{"formula": "Ag3SeAt", "sg": "P2_1, #4", "xc": "r2SCAN+rVV10", "electric field gradient Vzz at Se [×10²¹ V/m²]": -9.13, "quadrupole asymmetry parameter for selenium": 0.56, "electric field gradient Vzz at At [×10²¹ V/m²]": 20.3, "quadrupole asymmetry parameter for astatine": 0.77}
{"formula": "Rb2CuCdF6", "sg": "P4/mmm, #123", "xc": "DFT-r2SCAN", "electron mass m* in the basal (ab) plane [m0]": 20, "effective electron mass in the c direction [m0]": 31}
{"formula": "CsNiGaF6", "sg": "P312", "xc": "DFT-HSE06", "magnitude of the largest Ni magnetic moment within atomic spheres [Bohr magnetons]": 1.76}
{"formula": "MgGa2Te4", "sg": "I-42m", "xc": "r2SCAN and r2SCAN+rVV10", "remark": "signs depend on the cell's orientation", "ionic Pockels coefficient r63 [pm/V]": -0.16, "ionic Pockels coefficient r41 [pm/V]": -0.91}
{"formula": "Ti2WAl2Ga", "sg": "C2/m, #12", "xc": "DFT-r2SCAN", "calculated band gap [eV]": 0.00}
{"formula": "Lu2RuIr3", "sg": "P6_3/mmc, #194", "xc": "DFT-r2SCAN", "rigidity modulus [GPa]": 82, "Young modulus [GPa]": 218}
{"formula": "BaIrRhO6", "sg": "P312, #149", "xc": "HISS+SOC", "remark": "doubtful", "calculated Eg^dir [eV]": 0.496}
{"formula": "LaRh6In5", "sg": "Cmmm, #65", "xc": "DFT-r2SCAN", "interband contribution to ε2 at 0.5 eV": 38, "interband contribution to ε2 at 0.75 eV": 32, "interband contribution to ε2 at 1 eV": 31, "interband contribution to ε2 at 1.25 eV": 26, "interband contribution to ε2 at 1.5 eV": 22, "interband contribution to ε2 at 2 eV": 20}
{"formula": "YFe2Si2B", "sg": "P4/mmm, #123", "xc": "DFT-r2SCAN", "bulk modulus [GPa]": 147}
{"formula": "LiBaGe2", "sg": "Pnma, #62", "xc": "DFT-r2SCAN", "mean Bader charge on lithium atoms [e]": 0.86, "mean Bader charge on barium atoms [e]": 1.24, "mean Bader charge on germanium atoms [e]": -1.05}
{"formula": "NiRuGe4", "sg": "I4/mcm, #140", "xc": "DFT-r2SCAN", "maximum ρλ over the transport axes [×10⁻¹⁶ Ω m²]": 20.1}
{"formula": "La2PuO6", "sg": "Immm, #71", "xc": "r2SCAN+U", "average Bader volume of La [Å3]": 17.7, "average Bader volume of Pu [Å3]": 13.8, "average Bader volume of O [Å3]": 13.1}
{"formula": "FrCoTiOF5", "sg": "Imma", "xc": "r2SCAN+U", "electric field gradient Vzz at Fr [×10²¹ V/m²]": 4.23, "quadrupole asymmetry parameter for francium": 0.06, "electric field gradient Vzz at Co [×10²¹ V/m²]": 8.90, "quadrupole asymmetry parameter for cobalt": 0.71, "absolute value of eQV_zz/h at the cobalt nucleus [MHz]": 90.4, "highest Co NQR frequency [MHz]": 18.3}
{"formula": "two-layer pseudowollastonite (CaSiO3)", "case": "H interstitial", "xc": "DD-RSH-CAM", "transition level ε(+1/-1) measured from the VBM [eV]": 6.13, "transition level ε(+1/-1) measured down from the CBM [eV]": 2.79}
{"formula": "Sc2NiAs", "sg": "Amm2, #38", "xc": "DFT-r2SCAN", "real part ε1 of the complex permittivity for 633 nm light": 7.5, "imaginary relative permittivity (2nk) at 633 nm": 19}
{"formula": "BaNbN2O8", "sg": "P-3m1, #164", "xc": "DFT-PBEsol", "density of electronic states g(E) within roughly 0.4 eV on either side of the Fermi level [states/eV per atom]": 0.208}
{"formula": "film of rutile-type IrO2 (100) on hexagonal HfB2 (10-11)", "xc": "r2SCAN+rVV10", "work of interfacial separation [J/m²]": 4.30, "closest atomic contact across the interface [Å]": 1.98, "work function of IrO2 minus that of HfB2 [eV]": 1.73}
{"formula": "Ba2P2TeO9", "sg": "P-1, #2", "case": "electrons", "xc": "HSE06 + SOC", "highest power factor normalised by the relaxation time at room temperature [×10¹⁰ W/(m K² s)]": 6.8, "highest power factor normalised by the relaxation time at 600 K [×10¹⁰ W/(m K² s)]": 12, "highest power factor normalised by the relaxation time at 900 K [×10¹⁰ W/(m K² s)]": 13}
{"formula": "Bi2W2O9", "sg": "Pbcn, #60", "case": "self-trapped electron", "xc": "DFT-r2SCAN", "trapping energy E_trap [eV]": 0.20, "level position below the CBM [eV]": 0.94, "energy cost of the lattice distortion [eV]": 0.74}
{"formula": "YAg6Ga2", "sg": "P4/mmm", "xc": "DFT-r2SCAN", "Fermi-level density of states [per eV per atom]": 0.40}
{"formula": "ordered Cd0.75Zn0.25Te", "sg": "I-42m, #121", "xc": "r2SCAN+rVV10", "basal-plane hole effective mass [m0]": 0.57, "hole mass parallel to the c-axis [m0]": 0.55}
{"formula": "MgAu2O4", "sg": "I41/a", "xc": "DFT-HSE06", "calculated band gap [eV]": 2.96}
{"formula": "NpO2(IO3)", "sg": "Pna2_1, #33", "xc": "DFT-r2SCAN", "rigidity modulus [GPa]": 23.2, "Young modulus [GPa]": 56.4, "lateral contraction ratio ν": 0.21, "density [g/cm³]": 6.30, "B [GPa]": 30.6, "universal anisotropy index A^U": 5.0}
{"formula": "BiRuTaO7", "sg": "C2", "xc": "r2SCAN+rVV10", "formation energy from the elements [eV per atom]": -1.69}